According to DFT (r2SCAN), Rb4K2AsP (space group C2/m) has a cell volume (32 atoms) of 1266 Å³.

At the DFT (r2SCAN) level, Zn<sub>3</sub>CaGe<sub>2</sub> (space group #12) shows a cell volume of 447.4 Å³, a number of formula units Z of 4 and a volume per atom of 18.64 Å³.

At the r2SCAN+D3(BJ)+SOC level, VNb<sub>2</sub>TaS<sub>10</sub> (space group #6) shows a cell volume (Z = 1) of 377.0 Å³ and a volume per atom of 26.93 Å³.

At the hybrid DFT (HSE06) level, PdFe<sub>2</sub> (space group #164) shows a cell volume (6 atoms) of 83.20 Å³ and a volume per atom of 13.87 Å³.

According to DFT-PBEsol, CsICl<sub>6</sub> (space group #148) has a cell volume (hexagonal axes) of 721.4 Å³ and a number of atoms in the cell of 24.

According to PET-MAD-S 1.6 (machine-learned potential), Zn4Cd3InGa4 (space group I4mm) has a cell volume of 449.9 Å³ and a number of formula units Z of 2.

According to PBE0, CoSc8Al7F48 (space group R-3) has a cell volume (hexagonal axes, 192 atoms) of 2667 Å³ and a volume per atom of 13.89 Å³.

At the r2SCAN+rVV10 level, SnAg<sub>2</sub>BaS<sub>4</sub> (space group #23) shows a cell volume (Z = 2) of 395.5 Å³ and a volume per atom of 24.72 Å³.